Computed values

LaYAuZn (No. 216), 197Au Mössbauer effect | DFT-r2SCAN | quadrupole splitting (Au) 0.00 mm/s